We ran r2SCAN meta-GGA on MgPd₆Sb₂ [P6̄2m, no. 189] and found that its interband part of Im ε(ω) at a photon energy of 3 eV is 8.9 and its interband part of Im ε(ω) at a photon energy of 5 eV is 7.2.
We ran r2SCAN meta-GGA on Ta3MoFe2 [P4/mmm] and found that its Ta–Fe nearest-neighbor distance is 2.66 angstrom and its Ta–Mo nearest-neighbor distance is 2.73 angstrom.